r²SCAN+rVV10, harmonic gives Tb₄C₂N in R-3m, rhombohedral (element: C) a ratio of upper to lower edge energy of the lowest-energy phonon gap with the r2SCAN meta-GGA (taken as 1 if gapless) of 1.18, a ZPVE (r²SCAN) of 46.4 meV per atom, a r²SCAN-calculated S_vib at 298 K of 196.0 J/(mol K), a r2SCAN C-projected mean phonon frequency ⟨ω⟩ of 442 1/cm and a C-sublattice mean force constant at the r2SCAN level of 144 N/m.
r²SCAN+rVV10, harmonic predicts that Ga₅P₃Se₃ in Pmc2₁, orthorhombic has a ratio of upper to lower edge energy of the lowest-energy phonon gap with the r2SCAN meta-GGA (taken as 1 if gapless) of 1.03, a ZPVE (r²SCAN) of 39.1 meV per atom and a r²SCAN-calculated S_vib at 298 K of 332 J/(mol K).
r²SCAN, harmonic gives Ag₂ZnSiO₄ in Pc, monoclinic a ratio of upper to lower edge energy of the lowest-energy phonon gap with the r2SCAN meta-GGA (taken as 1 if gapless) of 1.02, a ZPVE (r²SCAN) of 64.1 meV per atom and a r²SCAN-calculated S_vib at 298 K of 212.8 J/(mol K).
r²SCAN+rVV10, harmonic gives TlGaO₂(OH)₂ in Cm, monoclinic a ratio of upper to lower edge energy of the lowest-energy phonon gap with the r2SCAN meta-GGA (taken as 1 if gapless) of 1.65, a ZPVE (r²SCAN) of 118.4 meV per atom and a r²SCAN-calculated S_vib at 298 K of 133.6 J/(mol K).
r²SCAN, harmonic predicts that Si₂₈C₃N in I-43m, cubic (element: N) has a ratio of upper to lower edge energy of the lowest-energy phonon gap with the r2SCAN meta-GGA (taken as 1 if gapless) of 1.09, a ZPVE (r²SCAN) of 67.6 meV per atom, a r²SCAN-calculated S_vib at 298 K of 550 J/(mol K), a r2SCAN N-projected mean phonon frequency ⟨ω⟩ of 391 1/cm, a N-sublattice mean force constant at the r2SCAN level of 133 N/m and a square root of the one-axis MSD of nitrogen atoms at 0 K calculated with the r²SCAN functional of 0.0586 angstrom.
r²SCAN+rVV10, harmonic gives stannite Cu₂CdSiTe₄ a ratio of upper to lower edge energy of the lowest-energy phonon gap with the r2SCAN meta-GGA (taken as 1 if gapless) of 1.8, a ZPVE (r²SCAN) of 26.2 meV per atom and a r²SCAN-calculated S_vib at 298 K of 322.4 J/(mol K).
r²SCAN, harmonic predicts that CsCl-type IrGa in Pm-3m has a ratio of upper to lower edge energy of the lowest-energy phonon gap with the r2SCAN meta-GGA (taken as 1 if gapless) of 1, a ZPVE (r²SCAN) of 27.8 meV per atom and a r²SCAN-calculated S_vib at 298 K of 71.2 J/(mol K).
r²SCAN+rVV10, harmonic predicts that ordered Rb₀.₅Na₀.₅Hg₂ in P6/mmm, hexagonal has a ratio of upper to lower edge energy of the lowest-energy phonon gap with the r2SCAN meta-GGA (taken as 1 if gapless) of 1.23, a ZPVE (r²SCAN) of 12.6 meV per atom and a r²SCAN-calculated S_vib at 298 K of 171.3 J/(mol K).
r²SCAN, harmonic gives zircon-type ZrSiO₄ a ratio of upper to lower edge energy of the lowest-energy phonon gap with the r2SCAN meta-GGA (taken as 1 if gapless) of 1.07, a ZPVE (r²SCAN) of 88.7 meV per atom and a r²SCAN-calculated S_vib at 298 K of 85.2 J/(mol K). In the lab, it shows a standard entropy of 20.2 cal/(mol K) (zircon, 298 K).
harmonic phonons (r²SCAN, with PBEsol+U's Born charges) gives Li2NiGeO4 in P2/c a ratio of upper to lower edge energy of the lowest-energy phonon gap with the r2SCAN meta-GGA (taken as 1 if gapless) of 1, a ZPVE (r²SCAN) of 71.1 meV per atom, a r²SCAN-calculated S_vib at 298 K of 124.8 J/(mol K), a constant-volume heat capacity at 298 K (r2SCAN, harmonic approximation) of 148.8 J/(mol K) and a harmonic vibrational heat capacity per unit volume at 298 K calculated with r2SCAN of 3.57 MJ/(m³·K).
r²SCAN+rVV10, harmonic predicts that AgHgCdInS4 in I-4 has a ratio of upper to lower edge energy of the lowest-energy phonon gap with the r2SCAN meta-GGA (taken as 1 if gapless) of 1.5, a ZPVE (r²SCAN) of 31.2 meV per atom and a r²SCAN-calculated S_vib at 298 K of 313.6 J/(mol K).
r²SCAN+rVV10, harmonic predicts that Ta₂Se in P4/nmm, tetragonal has a ratio of upper to lower edge energy of the lowest-energy phonon gap with the r2SCAN meta-GGA (taken as 1 if gapless) of 1, a ZPVE (r²SCAN) of 27.0 meV per atom and a r²SCAN-calculated S_vib at 298 K of 107.4 J/(mol K).
r²SCAN, harmonic predicts that Be15PbGe16P32 in P-4 has a ratio of upper to lower edge energy of the lowest-energy phonon gap with the r2SCAN meta-GGA (taken as 1 if gapless) of 1.28, a ZPVE (r²SCAN) of 60.0 meV per atom and a r²SCAN-calculated S_vib at 298 K of 1338 J/(mol K).
r²SCAN, harmonic predicts that Li₃TaO₄ in I-43m, cubic has a ratio of upper to lower edge energy of the lowest-energy phonon gap with the r2SCAN meta-GGA (taken as 1 if gapless) of 1.12, a ZPVE (r²SCAN) of 70.9 meV per atom and a r²SCAN-calculated S_vib at 298 K of 133.6 J/(mol K).
r²SCAN, harmonic predicts that Lu₂UO₆ in P4₂/mnm, tetragonal has a ratio of upper to lower edge energy of the lowest-energy phonon gap with the r2SCAN meta-GGA (taken as 1 if gapless) of 1.06, a ZPVE (r²SCAN) of 57.8 meV per atom and a r²SCAN-calculated S_vib at 298 K of 207.0 J/(mol K).
r²SCAN, harmonic gives Tb₂FeGa₆ in Fm-3m, cubic a ratio of upper to lower edge energy of the lowest-energy phonon gap with the r2SCAN meta-GGA (taken as 1 if gapless) of 1.08, a ZPVE (r²SCAN) of 27.4 meV per atom and a r²SCAN-calculated S_vib at 298 K of 324.0 J/(mol K).